Computed values

1. CoOs(NH3)6(SCN)6 in P-1: r2SCAN+rVV10 closest N–H contact distance 1.02 Å, closest C–N contact distance 1.17 Å, closest C–S contact distance 1.66 Å, closest Co–N contact distance 1.95 Å, closest Os–S contact distance 2.36 Å
2. rhombohedral CuSbSe$_2$ in R3m: r2SCAN+rVV10 closest Cu–Se contact distance 2.33 Å, closest Sb–Se contact distance 2.79 Å
3. tetragonal Ga$_3$Cu$_4$PtY$_2$ in P$\bar{4}$m2: DFT-r2SCAN closest Cu–Ga contact distance 2.36 Å, closest Pt–Cu contact distance 2.51 Å, closest Y–Cu contact distance 3.04 Å
4. orthorhombic GaNiV$_2$ in Immm: DFT-r2SCAN closest Ni–Ga contact distance 2.51 Å, d$_{NN}$(V–V) 2.51 Å